crystal  symmetry  system  theory  remark  result
MgIn3Bi  P-1  -  r2SCAN+rVV10  -  atomic volume 26.2 A^3/atom
Ca2Pd2Al3  C2/m  -  r2SCAN meta-GGA  -  volume-normalized absorption cross section of a small nanosphere in water (400–700 nm) 26 μm²/μm³; volume-normalized absorption cross section of a small nanosphere in water (700–1350 nm) 6.3 μm²/μm³
Sr6ZrO8 (210) surface  Fm-3m  O-terminated, with Sr2ZrO2 beneath and, on the other side, O-terminated, with Sr4O2 beneath  r2SCAN meta-GGA  -  avg. surface energy γ_s 1.04 J/m2; position of filled surface states above the valence band edge 0.70 eV; bulk CBM minus lowest unoccupied surface-state energy 0.96 eV; isotropic part of the mean tensile surface stress 0.3 N/m
GaAlO3  Pna2_1  calculated at 300 K  r2SCAN meta-GGA  -  κ_L 4.4 W m⁻¹ K⁻¹; isotopically pure lattice thermal conductivity 4.4 W m⁻¹ K⁻¹; κ_ph with boundary scattering for 100 nm grains 3.4 W m⁻¹ K⁻¹; lattice contribution to the thermal diffusivity 1.5 mm²/s; volumetric specific heat at constant volume 2.97 MJ/(m³ K); specific-heat-weighted anharmonic phonon linewidth in percent of frequency 1.7
Sc3SbSe2  P-3m1  -  r2SCAN meta-GGA  -  elastic shear modulus 45 GPa; Young's modulus E 114 GPa
BaLaScHfO6  R3  -  DFT (PBEsol)  -  directionally averaged hole effective mass (harmonic mean) 2.029 m_0; isotropic shear modulus μ (Hill approximation) 47.16 GPa; E_Hill 125.6 GPa; C11 215.0 GPa; C12 109.3 GPa; C13 80.81 GPa
Cu7Ag2  P-31m  +1.5% shear strain between [0001] and [1-100]  r2SCAN meta-GGA  -  E_strained − E_unstrained 0.434 meV per atom; shearing stress 0.717 GPa
HoTl(111) [Pm-3m]/Te4O9(0001) [R-3] stack  -  -  r2SCAN+rVV10  -  shortest nearest-neighbour distance across the interface 2.13 Å; interface dipole -1.01 eV
InGeTe3  P-31m  As at the Te position, growth conditions giving the lowest defect formation energy  r2SCAN+rVV10 with HSE06 band edges  further charges may be stable  formation energy (E_F = E_g/2) 0.84 eV
Si2ON2  Cmc21  Al on Si's site  HSE06 hybrid DFT  further charges may be stable  acceptor level (-/0) above E_v 0.75 eV; acceptor level (-/0) below E_c 5.83 eV
ScYN2  Pmmm  -  r2SCANh  -  calculated E_g 1.01 eV
Mg3MoP4  Pmn21  +1% uniaxial strain along [100]  PET-OMAD-S (machine-learned potential)  -  lowest zone-centre optic mode frequency (negative when imaginary) 49.07 cm-1
α-quartz SiO2  P3_221  complex of Mg at the Si position and S at the O position  HSE06 hybrid DFT  the host may rearrange around Mg_Si(0)  E_b (neutral pair from neutral constituents, isolated defects minus complex) 4.00 eV
Ca3Pd3Ga2  Cmcm  -  r2SCAN meta-GGA  -  nearest-neighbour bond length d(Pd–Ga) 2.53 Å; nearest-neighbour bond length d(Ca–Pd) 3.01 Å
Pnma CaSnO3(100) on Fm-3m Na2O(110)  -  -  r2SCAN+rVV10 with HSE06 band edges  -  valence band step from Na2O to CaSnO3 -0.93 eV; conduction band step from Na2O to CaSnO3 -0.32 eV
Cu10Zn4FeGe5S20  C2  -  r2SCAN meta-GGA  -  elastic stiffness C44 51.7 GPa; elastic stiffness C55 32.8 GPa; elastic stiffness C66 50.8 GPa; elastic stiffness C15 13.4 GPa; elastic stiffness C25 1.1 GPa; elastic stiffness C35 -13.2 GPa